Calculations on Al1 Ir1 La1 Zn2 [Imm2] with r2SCAN yield a permittivity at 633 nm (ε1) of -8.7 and a permittivity at 633 nm (ε2) of 14. Calculations on Ge2 Pd2 Tb1 [I4/mmm] with r2SCAN yield a permittivity at 633 nm (ε1) of -4.4 and a permittivity at 633 nm (ε2) of 10. With r2SCAN, we obtain for Ti2Pd3In2 [R-3m] a permittivity at 633 nm (ε1) of 0.84 and a permittivity at 633 nm (ε2) of 22. Calculations on Au3 Ca2 Pd1 [Pmm2] with r2SCAN yield a permittivity at 633 nm (ε1) of 0.20 and a permittivity at 633 nm (ε2) of 7.0.